GaMgZnZr in No. 47 by DFT (r2SCAN) => G-modulus 63.3 GPa, Young's modulus E 154 GPa, ν 0.22, volumetric mass density 5.87 g/cm3, bulk modulus 91.0 GPa, A^U 0.43
AlCaCdKS4 in No. 7, (101) face by DFT (r2SCAN) => γ_surf 0.5 J m⁻²
Ag2F8GeHg in No. 10 by DFT (r2SCAN) => formation energy relative to the convex hull 25 meV/atom, cohesive energy per atom 3.34 eV per atom, volumetric mass density 5.79 g/cm3, ΔE_f with SOC -1.913 eV per atom
P2Pd2Zr in No. 164 by DFT (r2SCAN) => volumetric mass density 7.34 g/cm3, energy above the lowest-energy combination of other phases 25 meV/atom, cohesive energy per atom 5.03 eV per atom, density of states at the Fermi level 0.65 per eV per atom
GeInPt2 in No. 57 by DFT (r2SCAN) => D(E_F) 0.34 per eV per atom
Cl4MoO in No. 79, molybdenum-site vanadium, 1 in 4 by HSE06+D3(BJ) => calculated largest spacing between adjacent energy levels near the Fermi level 2.132 eV, calculated occupied-unoccupied gap 2.132 eV, net μ_spin per cell 1 μ_B, largest single-site spin moment (m_max) 0.424 μ_B
FeIrNi4 in No. 65 by DFT (r2SCAN) => Fe 3d PDOS at E_F (states/eV/Fe atom) 0.25, Ni 3d PDOS at E_F (states/eV/Ni atom) 0.58, Ir 5d PDOS at E_F (states/eV/Ir atom) 0.44
trigonal K3NaO8Se2 by DFT (r2SCAN) => second-order elastic constant C11 63.6 GPa, second-order elastic constant C12 22.5 GPa, second-order elastic constant C13 13.3 GPa, second-order elastic constant C33 82.7 GPa, second-order elastic constant C44 16.8 GPa, second-order elastic constant C14 -2.0 GPa
CuSe2Y in No. 10, selenium-site nitrogen, site 2n at 0.26 0.5 0.17, in the growth that favours it most by r²SCAN with HSE06 band edges => formation energy ΔE_f with the Fermi level at the center of the bandgap 2.28 eV
Hf2NiSn in P21/m by DFT (r2SCAN) => D(E_F) 0.61 per eV per atom
Ca2Ni3Si2 in No. 51 by DFT (r2SCAN) => reflectivity at 450 nm 49 %, reflectivity at 550 nm 53 %, reflectivity at 633 nm 57 %, reflectivity at 650 nm 57 %
CePd6Cd in P4/mmm by DFT (r2SCAN) => real dielectric function ε_1(633 nm) 5.9, ε_2 at 633 nm 22
Al2BaS6Sn in No. 15 by r²SCAN+rVV10 => average electron effective mass 0.39 m_e
AlCo5 in No. 65 by r²SCAN with spin–orbit coupling => spin magnetization 1.42 T
monolayer PtS2 stacked on monolayer GeH by r²SCAN+rVV10 => E_b 8.92 meV/Å^2, interlayer spacing 2.66 Å, interface dipole (ID) 0.0246 eV
RbSH in P21/m by r²SCAN+rVV10 => Rb-projected mean phonon frequency 70 cm-1, H-projected mean phonon frequency 1088 cm-1, S-projected mean phonon frequency 142 cm-1